Simulation summary

YMg2Zn2 in I4/mmm; r²SCAN; reflectance dip wavelength: 430 nm; dip reflectance: 50 %
MnTeF2 in R-3m; r2SCAN+U+rVV10; reflectance dip wavelength: 580 nm; dip reflectance: 24 %
YAu4GaAl2 in R-3m; r²SCAN; reflectance dip wavelength: 400 nm; dip reflectance: 58 %
ordered Hf0.5Ti0.5Zn in Fm-3m; r²SCAN; reflectance dip wavelength: 480 nm; dip reflectance: 49 %
CsTl2(CO3)2 in P-1; r²SCAN; reflectance dip wavelength: 530 nm; dip reflectance: 8 %
Fe3Pt in Fm-3m; r²SCAN; reflectance dip wavelength: 550 nm; dip reflectance: 57 %
Ni2TaSn in P63/mmc; r²SCAN; reflectance dip wavelength: 660 nm; dip reflectance: 46 %
Y3AsSe2 in Immm; r²SCAN; reflectance dip wavelength: 570 nm; dip reflectance: 7 %
Hf3NiRu2GaAl2 in Amm2; r²SCAN; reflectance dip wavelength: 530 nm; dip reflectance: 49 %
CaPdAl2 in Cmcm; r²SCAN; reflectance dip wavelength: 500 nm; dip reflectance: 47 %
La2MgPd4Si3 in P-4m2; r²SCAN; reflectance dip wavelength: 400 nm; dip reflectance: 31 %
Mg4AuIn2 in I4/mmm; r²SCAN; reflectance dip wavelength: 480 nm; dip reflectance: 73 %
LaY4Mg in P4/mmm; r²SCAN; reflectance dip wavelength: 570 nm; dip reflectance: 53 %
HfPd5 in Cmmm; r²SCAN; reflectance dip wavelength: 660 nm; dip reflectance: 51 %
NaAg2BiO4 in P4/nmm; r²SCAN; reflectance dip wavelength: 550 nm; dip reflectance: 18 %
Mo2Fe in I4/mcm; r²SCAN; reflectance dip wavelength: 480 nm; dip reflectance: 58 %
Sc6As2TeSe3 in C2/m; r²SCAN; reflectance dip wavelength: 650 nm; dip reflectance: 19 %
Sc8Ni2Rh in C2/m; r²SCAN; reflectance dip wavelength: 450 nm; dip reflectance: 45 %
Fe6CoRh in P4/mmm; r²SCAN; reflectance dip wavelength: 400 nm; dip reflectance: 50 %
YSc2Ru3 in P4/mmm; r²SCAN; reflectance dip wavelength: 660 nm; dip reflectance: 36 %
Ba2AgAu4Zn3 in P-4m2; r²SCAN; reflectance dip wavelength: 660 nm; dip reflectance: 61 %
Sr3LaSi8 in P-4m2; r²SCAN; reflectance dip wavelength: 410 nm; dip reflectance: 41 %
La4Pt2O in I4/mmm; r²SCAN; reflectance dip wavelength: 440 nm; dip reflectance: 31 %
Hf2GaN in P63/mmc; r²SCAN; reflectance dip wavelength: 600 nm; dip reflectance: 50 %